First-principles data

Ni2B in I4/mcm, (101) surface, no spin; r2SCAN meta-GGA; surface energy 2.51 J/m^2
monoclinic Ca3CoC4 in C2/m; SevenNet-0 (machine-learned potential) (remark: doubtful: it relaxed to a cell whose proportions differ from the given one's by over 8%); atomic volume 15.8 A^3/atom
Na2CdGeS4 in I-4; DFT-LDA; electron band mass 0.28 m0
tetragonal Ca2In5Ga in I4/mmm; r2SCAN meta-GGA; lightness in the CIE L*a*b* color space 93; a* 0.00; CIELAB b* 1; C*ab 1
monoclinic AgPO4 in C2/c; r2SCAN meta-GGA; enthalpy of formation -1.40 eV atom⁻¹
SmAgO3 in Pm-3m; DFT (PBEsol); mean density of states in a window of roughly ±0.2 eV centred on EF 1.706 states/eV per atom; spin polarisation of the electronic states near the Fermi level 91.29 %; maximum atom-resolved spin moment 5.253 Bohr magnetons
hexagonal barium aluminate (BaAl2O4) in P6322, electrons; HSE06 + SOC; Seebeck coefficient at 600 K and a carrier concentration of 1e+18 cm⁻³ -480 μV/K; Seebeck coefficient at 600 K and a carrier concentration of 1e+19 cm⁻³ -285 μV/K; Seebeck coefficient at 600 K and a carrier concentration of 1e+20 cm⁻³ -116 μV/K
Hf6RhIr5 in C2/m; r2SCAN meta-GGA; Hf 5d orbital occupancy per atom 2.9; EF-referenced center of mass of the occupied Hf 5d partial DOS -3.04 eV; Rh 4d orbital occupancy per atom 8.3; EF-referenced center of mass of the occupied Rh 4d partial DOS -2.77 eV; Ir 5d orbital occupancy per atom 8.0; EF-referenced center of mass of the occupied Ir 5d partial DOS -3.26 eV
monoclinic scandium(III) telluride (Sc2Te3) in P21/m; r2SCAN + SOC (remark: The undoped crystal's own electrons and holes change the coefficient by 10 μV/K or more up to 10¹⁸ per cm³ at 300 K, up to 10¹⁹ at 600 K and up to 10²⁰ at 900 K, and the second set's often at heavier doping and lower temperature too. Those values hang on the gap, and on giving electrons and holes the same relaxation time. r2SCAN usually makes a gap too narrow. HSE06 gives these bands a gap of 0.56 eV); undoped Seebeck coefficient along the best-conducting direction at 300 K 140 μV/K; undoped Seebeck coefficient along the best-conducting direction at 900 K -22 μV/K; undoped Seebeck coefficient along the second-best conducting direction at 900 K 12 μV/K
orthorhombic V4MoCr3 in Pmmm; r2SCAN meta-GGA; shear modulus of elasticity 69.1 GPa; Young's modulus 177 GPa; negative ratio of transverse to axial strain 0.28; ρ 7.20 g/cm3; B 134 GPa; elastic anisotropy index Aᵁ 0.76
Cu6Au2Zn3 in P-1; r2SCAN meta-GGA; Fermi-level DOS projected onto Cu 3d orbitals (per eV per Cu atom) 0.11; Fermi-level DOS projected onto Au 5d orbitals (per eV per Au atom) 0.081; Fermi-level DOS projected onto Zn 3d orbitals (per eV per Zn atom) 0.008
tetragonal MnCo5Ga2 in P4/mmm, double counting: fixed, bands: r2scan, kelvin: 600; r2SCAN+DMFT at 600 K with a fixed double counting; magnetic-ion character at the poorer band edge in DMFT, set to 0 if gapless or if a wide band determines the gap 0.00 %; DMFT average long-lived local moment per Mn atom 3.37 Bohr magnetons
hexagonal Y3RhPtIn3Ge in P-6; r2SCAN meta-GGA; DOS at EF with SOC 0.44 per eV per atom
HfO2, C migration by the interstitial mechanism, polar orthorhombic, charge +4; r2SCAN meta-GGA (remark: this method missed its lab check); migration barrier along [0 0 1] 0.84 eV
monoclinic RbCuFe(PO4)2 in P21/c; r2SCAN+U; maximum spin moment within an atomic sphere 4.03 Bohr magnetons; ΔE (lowest non-altermagnetic order minus lowest altermagnetic order) -5.1 meV per magnetic atom
LiSr2ReO6 in I4/m; r2SCAN meta-GGA; ωLO,max 763 cm^-1
monoclinic Cs2Tb6N2Te7 in C2/m; r2SCAN+rVV10; density of states effective mass for electrons 0.69 m0; 300 K effective density of conduction-band states NC 1.4e+19 cm⁻³; E_CB2 − E_CB1 0.19 eV; hole mass 0.36 m0; effective hole mass for density of states calculations 0.54 m0; hole effective density of states (Nv) at 300 K 9.9e+18 cm⁻³
trigonal Mg2TeSe in P3m1, Te vacancy; DD-RSH-CAM (remark: further charges may be stable); (0/2+) transition level above the valence band 1.78 eV; (0/2+) transition level below the conduction band 1.60 eV
monoclinic RbNaCd3S4 in Cm; HSE06 hybrid DFT; calculated bandgap energy 2.36 eV
orthorhombic TlCuZrTe2S in Cmcm; r2SCAN+rVV10; calculated bandgap energy 0.00 eV
trigonal Sr3BiFe2O9 in P-3m1; r2SCAN+U; ρ 6.35 g/cm3
Ag2Ga2TeSe3 in C2, N on Te's site, in the growth that favours it most; r2SCAN+rVV10 with HSE06 band edges; ΔHf (EF = E_VBM + Eg/2) 2.47 eV
monoclinic NiFe2Se4 in Cm; HSE06 hybrid DFT; calculated lowest direct bandgap 0.26 eV
SiO2 in I-42d; r2SCAN meta-GGA; pressure shift rate of the highest-frequency vibrational mode -14.4 cm-1/GPa; mode Grüneisen parameter of the highest-frequency phonon -0.29; lowest mode Grüneisen constant from 50 cm-1 upwards -0.29; modulus of volume elasticity 23 GPa; vs experiment: SiO2 (amorphous, fused silica): bulk modulus = 36.6 GPa
monoclinic BaCo2(PO4)2 in P21/c; r2SCAN+U; Pugh's ratio B/G 2.24; compressional wave velocity 5.13 km s⁻¹; speed of sound (transverse waves) 2.71 km s⁻¹; average sound velocity 3.03 km s⁻¹; Debye temperature θD 371 K; minimum lattice thermal conductivity 0.99 W m⁻¹ K⁻¹
monoclinic RbSc5Se8 in C2/m; r2SCAN meta-GGA; hole conductivity effective mass (directional harmonic mean) 0.377 m0
hexagonal NbWRh6 in P-6m2; r2SCAN meta-GGA; ρλ figure of merit along the worst transport axis 11.3 ×10⁻¹⁶ Ω m²
cubic Mg3NF3 in Pm-3m; derived from HSE06, and from the study of self-trapping (r2SCAN+rVV10, with the carrier's self-interaction removed); calculated energy gap minus the level depth of the self-trapped hole polaron 2.87 eV
tetragonal MgFeGa in P4/nmm; r2SCAN meta-GGA; Bader partial charge averaged over Mg sites 1.55 e; Bader partial charge averaged over Fe sites -0.19 e; Bader partial charge averaged over Ga sites -1.36 e
monoclinic SrCuSbSe3 in P21/m; r2SCAN+rVV10 and r2SCAN; centre of the most intense infrared absorption band 109 cm^-1; absolute infrared intensity of the most intense band 522 km/mol; IR intensity summed over all modes 2257 km/mol; ωLO,max 203 cm^-1
C11H9BrN2O2 in P-1; r2SCAN+rVV10; N 2p orbital occupancy per atom 3.6; barycentre of the filled part of the N 2p band referenced to the valence band edge Ev -4.70 eV; Br 4p orbital occupancy per atom 5.1; barycentre of the filled part of the Br 4p band referenced to the valence band edge Ev -2.55 eV
cubic La2MgAl in Fm-3m; r2SCAN meta-GGA; atomic volume 29.2 A^3/atom